Formula  Symmetry  Case  lab value  Theory  Remark  Result
MnCeAsO  #129  at 300 K  -  r2SCAN  -  median mean free path of heat-carrying phonons 33 nm; median velocity of the phonons responsible for heat conduction 2.3 km s⁻¹; median τ of heat-carrying phonons 15 ps
RhGaCuO4  #91  -  -  r2SCAN  -  ratio of bulk to shear moduli (K/G) 2.75; compressional wave velocity 6.29 km s⁻¹; transverse wave speed cT 3.11 km s⁻¹; Debye sound velocity vD 3.49 km s⁻¹; θD 474 K; minimum lattice thermal conductivity 1.4 W/(m·K)
Sn6Fe6Sc  #191  -  -  r2SCAN  -  optical absorption per unit volume of a small spherical particle in water between 400 and 700 nm 11 μm²/μm³; optical absorption per unit volume of a small spherical particle in water between 700 and 1350 nm 4.3 μm²/μm³
C26H30N4O9  C2  -  -  r2SCAN+rVV10  -  energy above the convex hull 307 meV per atom; cohesive energy 4.77 eV/atom; calculated density 1.45 g cm⁻³
VO5As  #14  -  -  r2SCAN+rVV10  -  energy above the convex hull 0.0 meV per atom; cohesive energy 5.08 eV/atom; calculated density 4.16 g cm⁻³
CdCu2GeTe2S2  #5  interstitial Zn atom  -  r2SCAN, against HSE06's band edges  -  position of the defect's donor level below E_CBM 0.58 eV; ionisation energy of the defect's deepest level with respect to the closer band edge 0.46 eV
Ni5Y2Ge3  #36  -  -  r2SCAN  -  dNN(Ni–Ge) 2.27 Å; dNN(Y–Ni) 2.88 Å; dNN(Y–Ge) 2.90 Å
CdAu2GeSe2S2  #1  -  -  r2SCAN  -  lowest ω_opt(Γ) (< 0 if imaginary) 41.97 cm^-1
AgC3N2H6S  #2  -  -  r2SCAN+rVV10  -  energy above the convex hull 168 meV per atom; cohesive energy 4.16 eV/atom; calculated density 2.54 g cm⁻³
Y7Pt3  P63mc  -  -  r2SCAN  -  shear modulus G 19 GPa; modulus of elasticity 53 GPa
SnMnTi  #194  -  -  r2SCAN  -  principal component of the electric field gradient at the titanium site -1.66 ×10²¹ V/m²; asymmetry parameter of the electric field gradient at Ti 0.00; magnitude of CQ(Ti) 9.91 MHz; maximum titanium nuclear quadrupole resonance (NQR) frequency 2.12 MHz; principal component of the electric field gradient at the manganese site 3.01 ×10²¹ V/m²; asymmetry parameter of the electric field gradient at Mn 0.00
Ni14Y21RbSi14Cl14  #147  -  -  r2SCAN+rVV10  -  net magnetic moment μ 0.00 Bohr magnetons per atom
Zn3RuCa  #63  -  -  r2SCAN  elastically unstable  calculated density 6.34 g cm⁻³
Tm6Cu16Al7  Fm-3m  dilute Sn solute  -  r2SCAN  it replaces Al  enthalpy of dissolution per solute atom at saturation 0.62 eV; volume change 7.3 Å³ per solute atom
Ru5IrTa2Si4  #139  -  -  r2SCAN  -  near-Fermi-level density of states (DOS, window half-width ≈ 0.4 eV) 0.479 states/eV per atom; polycrystalline shear modulus in the Voigt-Reuss-Hill approximation 107.5 GPa; Young's modulus E in the Hill approximation 285.6 GPa; ΔE_mix vs. P4/mmm TaRu3Si2 and P4/mmm TaIr3Si2 -7.210 meV per atom; Poisson's ratio (Voigt–Reuss–Hill average) 0.329; longitudinal sound velocity vl (polycrystalline) 5.929 km s⁻¹
moganite (SiO2)  -  +1.5% biaxial strain in the (010) plane  unstrained SiO2 (amorphous): electronic permittivity = 2.13; unstrained SiO2 (quartz, P3121): refractive index = 1.5442 (at 589 nm, 293 K)  PBEsol  -  lowest ω_opt(Γ) (< 0 if imaginary) 50.74 cm^-1; one-third of the trace of the high-frequency dielectric tensor 2.415; directionally averaged long-wavelength refractive index 1.554
TaMg2N3  #12  substitutional Tm impurity at the Mg site, site 4g at 0 0.34 0  -  r2SCAN with HSE06 band edges  further charges may be stable; 4f levels left out  (0/+1) defect level above the top of the valence band 2.13 eV; (0/+1) defect level below the bottom of the conduction band 0.00 eV
HfN(100)–1L-GeSe interface  -  -  -  r2SCAN+rVV10  the sheet didn't stay whole  unrelaxed separation energy per unit area 1.560 J/m^2; out-of-plane spacing between the 2D layer and the electrode 2.854 Å; contact work function 2.306 eV; vacuum level change (sheet-covered minus bare surface) 1.481 eV
BiYK2S4  #10  +2.25% uniaxial strain along [100], other dimensions held  -  PET-OMAD-S (machine-learned potential)  -  lowest ω_opt(Γ) (< 0 if imaginary) 58.19 cm^-1
RuNi2Ta  #63  (010) surface plane, no spin  -  PBEsol  -  specific surface energy 2.97 J/m^2
In2BaO4  #11  -  -  r2SCAN  -  centroid of the Ba-projected phonon DOS 104 cm^-1; centroid of the In-projected phonon DOS 176 cm^-1; centroid of the O-projected phonon DOS 382 cm^-1
SrBaCs2Te2F2  #99  -  -  GW (G₀W₀@HSE06)  -  calculated direct band gap 2.764 eV
Fe5VTa4  #123  -  -  MACE-MPA-0 (machine-learned potential)  -  polycrystalline shear modulus in the Voigt-Reuss-Hill approximation 62.43 GPa; Young's modulus E in the Hill approximation 169.0 GPa; elastic stiffness constant C11 258.1 GPa; elastic stiffness constant C12 157.6 GPa; elastic stiffness constant C13 162.7 GPa; elastic stiffness constant C33 251.8 GPa
GaNbO4  I-4  holes  -  HSE06 + spin-orbit coupling  The holes are so heavy that they may hop rather than move in bands, which the calculation assumes  Seebeck coefficient (1e+18 cm⁻³ doping, 300 K) 835 uV/K; Seebeck coefficient (1e+19 cm⁻³ doping, 300 K) 636 uV/K; Seebeck coefficient (1e+20 cm⁻³ doping, 300 K) 438 uV/K; Seebeck coefficient (1e+21 cm⁻³ doping, 300 K) 240 uV/K